First-principles data

crystal  symmetry  system  method  remark  result
AsCuPtS2  Cmc21, orthorhombic  free carriers (electrons)  HSE06 + spin-orbit coupling  -  highest power factor over relaxation time (with a coefficient of at least 100 microvolt per K, 300 K) 7.2 ×10¹⁰ W/(m K² s)
ordered Sc2Se0.5S2.5  C2/m, monoclinic  valence-band holes  r²SCAN + spin-orbit coupling  The undoped crystal's own electrons and holes change the coefficient by 10 μV/K or more up to 10¹⁹ per cm³ at 600 K and up to 10²⁰ at 900 K, and the second set's often at heavier doping and lower temperature too. Those values, of which some even have their sign reversed, hang on the gap, and on giving electrons and holes the same relaxation time. r2SCAN usually makes a gap too narrow. HSE06 gives these bands a gap of 0.95 eV  highest power factor over relaxation time (300 K) 9.4 ×10¹⁰ W/(m K² s); highest power factor over relaxation time (600 K) 23 ×10¹⁰ W/(m K² s); highest power factor over relaxation time (900 K) 36 ×10¹⁰ W/(m K² s)
BaMg2O7Ti2  Imm2, orthorhombic  free carriers (electrons)  HSE06 + spin-orbit coupling  -  highest power factor over relaxation time (300 K) 12 ×10¹⁰ W/(m K² s); highest power factor over relaxation time (600 K) 26 ×10¹⁰ W/(m K² s); highest power factor over relaxation time (900 K) 38 ×10¹⁰ W/(m K² s)
Ag2CdSiTeS3  Cm  holes  HSE06 + spin-orbit coupling  -  highest power factor over relaxation time (300 K) 12 ×10¹⁰ W/(m K² s); highest power factor over relaxation time (600 K) 28 ×10¹⁰ W/(m K² s); highest power factor over relaxation time (900 K) 40 ×10¹⁰ W/(m K² s)
As3Cd4K  R-3m, rhombohedral  valence-band holes  r²SCAN + spin-orbit coupling  The undoped crystal's own electrons and holes change the coefficient by 10 μV/K or more up to 10¹⁹ per cm³ at 300 K, up to 10²⁰ at 600 K and up to 10²⁰ at 900 K, and the second set's often at heavier doping and lower temperature too. Those values, of which some even have their sign reversed, hang on the gap, and on giving electrons and holes the same relaxation time. r2SCAN usually makes a gap too narrow  highest power factor over relaxation time (with a coefficient of at least 100 microvolt per K, 300 K) 3.6 ×10¹⁰ W/(m K² s); highest power factor over relaxation time (with a coefficient of at least 100 microvolt per K, 600 K) 13 ×10¹⁰ W/(m K² s); highest power factor over relaxation time (with a coefficient of at least 100 microvolt per K, 900 K) 26 ×10¹⁰ W/(m K² s)
Au2BaP4  Fddd, orthorhombic  valence-band holes  r²SCAN + spin-orbit coupling  The undoped crystal's own electrons and holes change the coefficient by 10 μV/K or more up to 10¹⁸ per cm³ at 600 K and up to 10¹⁹ at 900 K, and the second set's often at heavier doping and lower temperature too. Those values hang on the gap, and on giving electrons and holes the same relaxation time. r2SCAN usually makes a gap too narrow. HSE06 gives these bands a gap of 0.74 eV  highest power factor over relaxation time (300 K) 18 ×10¹⁰ W/(m K² s); highest power factor over relaxation time (600 K) 35 ×10¹⁰ W/(m K² s); highest power factor over relaxation time (900 K) 50 ×10¹⁰ W/(m K² s)
PS2Se2Y  P-1, triclinic  free carriers (electrons)  HSE06 + spin-orbit coupling  -  highest power factor over relaxation time (300 K) 8.6 ×10¹⁰ W/(m K² s); highest power factor over relaxation time (600 K) 19 ×10¹⁰ W/(m K² s); highest power factor over relaxation time (900 K) 28 ×10¹⁰ W/(m K² s)
L-SbOF  Pnma  holes  r²SCAN + spin-orbit coupling  -  highest power factor over relaxation time (300 K) 6.5 ×10¹⁰ W/(m K² s); highest power factor over relaxation time (600 K) 16 ×10¹⁰ W/(m K² s); highest power factor over relaxation time (900 K) 27 ×10¹⁰ W/(m K² s)
GeS  P4/nmm, tetragonal  valence-band holes  r²SCAN + spin-orbit coupling  The undoped crystal's own electrons and holes change the coefficient by 10 μV/K or more up to 10¹⁸ per cm³ at 900 K, and the second set's often at heavier doping and lower temperature too. Those values hang on the gap, and on giving electrons and holes the same relaxation time. r2SCAN usually makes a gap too narrow. HSE06 gives these bands a gap of 1.13 eV  highest power factor over relaxation time (300 K) 32 ×10¹⁰ W/(m K² s); highest power factor over relaxation time (600 K) 86 ×10¹⁰ W/(m K² s); highest power factor over relaxation time (900 K) 140 ×10¹⁰ W/(m K² s)
CuLaSe2  P21/c, monoclinic  free carriers (electrons)  HSE06 + spin-orbit coupling  -  highest power factor over relaxation time (300 K) 3.9 ×10¹⁰ W/(m K² s); highest power factor over relaxation time (600 K) 13 ×10¹⁰ W/(m K² s); highest power factor over relaxation time (900 K) 25 ×10¹⁰ W/(m K² s)
ordered Zr0.5Ti0.5O2  I41/a, tetragonal  valence-band holes  HSE06 + spin-orbit coupling  -  highest power factor over relaxation time (300 K) 16 ×10¹⁰ W/(m K² s); highest power factor over relaxation time (600 K) 38 ×10¹⁰ W/(m K² s); highest power factor over relaxation time (900 K) 45 ×10¹⁰ W/(m K² s)
Be4CdTe5  I-4m2, tetragonal  valence-band holes  r²SCAN + spin-orbit coupling  -  highest power factor over relaxation time (with a coefficient of at least 100 microvolt per K, 300 K) 5.4 ×10¹⁰ W/(m K² s)
Ga3AlSb4  P-43m  holes  r²SCAN + spin-orbit coupling  The undoped crystal's own electrons and holes change the coefficient by 10 μV/K or more up to 10¹⁸ per cm³ at 600 K and up to 10¹⁹ at 900 K, and the second set's often at heavier doping and lower temperature too. Those values, of which some even have their sign reversed, hang on the gap, and on giving electrons and holes the same relaxation time. r2SCAN usually makes a gap too narrow. HSE06 gives these bands a gap of 0.83 eV  highest power factor over relaxation time (300 K) 4.4 ×10¹⁰ W/(m K² s); highest power factor over relaxation time (600 K) 15 ×10¹⁰ W/(m K² s); highest power factor over relaxation time (900 K) 33 ×10¹⁰ W/(m K² s)
Ba3OSi  Imma, orthorhombic  free carriers (electrons)  HSE06 + spin-orbit coupling  -  highest power factor over relaxation time (300 K) 4.6 ×10¹⁰ W/(m K² s); highest power factor over relaxation time (600 K) 14 ×10¹⁰ W/(m K² s); highest power factor over relaxation time (900 K) 29 ×10¹⁰ W/(m K² s)
BaCuLaS2Se  Cmcm, orthorhombic  valence-band holes  r²SCAN + spin-orbit coupling  -  highest power factor over relaxation time (300 K) 8.5 ×10¹⁰ W/(m K² s); highest power factor over relaxation time (600 K) 20 ×10¹⁰ W/(m K² s); highest power factor over relaxation time (900 K) 27 ×10¹⁰ W/(m K² s)
BaMgSe2  Cmcm, orthorhombic  valence-band holes  HSE06 + spin-orbit coupling  -  highest power factor over relaxation time (300 K) 7.2 ×10¹⁰ W/(m K² s); highest power factor over relaxation time (600 K) 20 ×10¹⁰ W/(m K² s); highest power factor over relaxation time (900 K) 36 ×10¹⁰ W/(m K² s)
K3O8Ta  I-42m, tetragonal  free carriers (electrons)  r²SCAN + spin-orbit coupling  -  highest power factor over relaxation time (300 K) 11 ×10¹⁰ W/(m K² s); highest power factor over relaxation time (600 K) 21 ×10¹⁰ W/(m K² s); highest power factor over relaxation time (900 K) 27 ×10¹⁰ W/(m K² s)
Ba4Bi3SbO12  C2/m  holes  r²SCAN + spin-orbit coupling  The undoped crystal's own electrons and holes change the coefficient by 10 μV/K or more up to 10¹⁸ per cm³ at 900 K, and the second set's often at heavier doping and lower temperature too. Those values hang on the gap, and on giving electrons and holes the same relaxation time. r2SCAN usually makes a gap too narrow. HSE06 gives these bands a gap of 1.33 eV  highest power factor over relaxation time (300 K) 24 ×10¹⁰ W/(m K² s); highest power factor over relaxation time (600 K) 48 ×10¹⁰ W/(m K² s); highest power factor over relaxation time (900 K) 61 ×10¹⁰ W/(m K² s)
B2F8Sr  P-3m1, trigonal  valence-band holes  r²SCAN + spin-orbit coupling  The holes are so heavy that they may hop rather than move in bands, which the calculation assumes  highest power factor over relaxation time (300 K) 12 ×10¹⁰ W/(m K² s); highest power factor over relaxation time (600 K) 14 ×10¹⁰ W/(m K² s); highest power factor over relaxation time (900 K) 13 ×10¹⁰ W/(m K² s)
Ga2SbP  P-4m2  holes  r²SCAN + spin-orbit coupling  The undoped crystal's own electrons and holes change the coefficient by 10 μV/K or more up to 10¹⁸ per cm³ at 600 K and up to 10¹⁹ at 900 K, and the second set's often at heavier doping and lower temperature too. Those values, of which some even have their sign reversed, hang on the gap, and on giving electrons and holes the same relaxation time. r2SCAN usually makes a gap too narrow. HSE06 gives these bands a gap of 0.68 eV  highest power factor over relaxation time (300 K) 5.4 ×10¹⁰ W/(m K² s); highest power factor over relaxation time (600 K) 22 ×10¹⁰ W/(m K² s); highest power factor over relaxation time (900 K) 52 ×10¹⁰ W/(m K² s)
CaO4Rh2  Pnma, orthorhombic  valence-band holes  HSE06 + spin-orbit coupling  The holes are so heavy that they may hop rather than move in bands, which the calculation assumes  highest power factor over relaxation time (300 K) 9.6 ×10¹⁰ W/(m K² s); highest power factor over relaxation time (600 K) 13 ×10¹⁰ W/(m K² s); highest power factor over relaxation time (900 K) 12 ×10¹⁰ W/(m K² s)
ordered CdSe0.2S0.8  R3m, rhombohedral  valence-band holes  HSE06 + spin-orbit coupling  -  highest power factor over relaxation time (300 K) 2.6 ×10¹⁰ W/(m K² s); highest power factor over relaxation time (600 K) 7.1 ×10¹⁰ W/(m K² s); highest power factor over relaxation time (900 K) 13 ×10¹⁰ W/(m K² s)
Dion–Jacobson NdO7RbTa2  P4/mmm, tetragonal  valence-band holes  HSE  -  highest power factor over relaxation time (300 K) 11 ×10¹⁰ W/(m K² s); highest power factor over relaxation time (600 K) 31 ×10¹⁰ W/(m K² s); highest power factor over relaxation time (900 K) 46 ×10¹⁰ W/(m K² s)
Zn2In2S5  R3m  electrons  r²SCAN + spin-orbit coupling  The undoped crystal's own electrons and holes change the coefficient by 10 μV/K or more up to 10¹⁸ per cm³ at 600 K and up to 10¹⁹ at 900 K, and the second set's often at heavier doping and lower temperature too. Those values hang on the gap, and on giving electrons and holes the same relaxation time. r2SCAN usually makes a gap too narrow. HSE06 gives these bands a gap of 0.85 eV  highest power factor over relaxation time (300 K) 1.6 ×10¹⁰ W/(m K² s); highest power factor over relaxation time (600 K) 4.1 ×10¹⁰ W/(m K² s); highest power factor over relaxation time (900 K) 7.2 ×10¹⁰ W/(m K² s)
AgO8W2Y  C2/m, monoclinic  free carriers (electrons)  r²SCAN + spin-orbit coupling  -  highest power factor over relaxation time (300 K) 11 ×10¹⁰ W/(m K² s); highest power factor over relaxation time (600 K) 11 ×10¹⁰ W/(m K² s); highest power factor over relaxation time (900 K) 11 ×10¹⁰ W/(m K² s)
ordered Sr0.5Ca1.5Sn  Pmc21, orthorhombic  valence-band holes  r²SCAN + spin-orbit coupling  The undoped crystal's own electrons and holes change the coefficient by 10 μV/K or more up to 10¹⁸ per cm³ at 600 K and up to 10¹⁹ at 900 K, and the second set's often at heavier doping and lower temperature too. Those values, of which some even have their sign reversed, hang on the gap, and on giving electrons and holes the same relaxation time. r2SCAN usually makes a gap too narrow. HSE06 gives these bands a gap of 0.57 eV  highest power factor over relaxation time (300 K) 4.8 ×10¹⁰ W/(m K² s); highest power factor over relaxation time (600 K) 10 ×10¹⁰ W/(m K² s); highest power factor over relaxation time (900 K) 15 ×10¹⁰ W/(m K² s)
CuLaMgP2  P3m1, trigonal  valence-band holes  r²SCAN + spin-orbit coupling  The undoped crystal's own electrons and holes change the coefficient by 10 μV/K or more up to 10¹⁸ per cm³ at 600 K and up to 10¹⁹ at 900 K, and the second set's often at heavier doping and lower temperature too. Those values hang on the gap, and on giving electrons and holes the same relaxation time. r2SCAN usually makes a gap too narrow. HSE06 gives these bands a gap of 1.03 eV  highest power factor over relaxation time (with a coefficient of at least 100 microvolt per K, 600 K) 25 ×10¹⁰ W/(m K² s)
C4H6AgN3O3S  P-1, triclinic  valence-band holes  r²SCAN + spin-orbit coupling  The holes are so heavy that they may hop rather than move in bands, which the calculation assumes  highest power factor over relaxation time (300 K) 4.7 ×10¹⁰ W/(m K² s); highest power factor over relaxation time (600 K) 4.8 ×10¹⁰ W/(m K² s); highest power factor over relaxation time (900 K) 4.1 ×10¹⁰ W/(m K² s)
Rh2O3(III)-type In2O3  -  valence-band holes  r²SCAN + spin-orbit coupling  The holes are so heavy that they may hop rather than move in bands, which the calculation assumes  highest power factor over relaxation time (300 K) 20 ×10¹⁰ W/(m K² s)
BiMgVO5  P21/c  electrons  HSE06 + spin-orbit coupling  -  highest power factor over relaxation time (300 K) 10 ×10¹⁰ W/(m K² s); highest power factor over relaxation time (600 K) 11 ×10¹⁰ W/(m K² s); highest power factor over relaxation time (900 K) 11 ×10¹⁰ W/(m K² s)
N7Si4SrY  P63mc, hexagonal  free carriers (electrons)  r²SCAN + spin-orbit coupling  -  highest power factor over relaxation time (300 K) 5.7 ×10¹⁰ W/(m K² s); highest power factor over relaxation time (600 K) 19 ×10¹⁰ W/(m K² s); highest power factor over relaxation time (900 K) 38 ×10¹⁰ W/(m K² s)
NdRbSe2  R-3m, rhombohedral  free carriers (electrons)  HSE  -  highest power factor over relaxation time (300 K) 12 ×10¹⁰ W/(m K² s); highest power factor over relaxation time (600 K) 33 ×10¹⁰ W/(m K² s); highest power factor over relaxation time (900 K) 59 ×10¹⁰ W/(m K² s)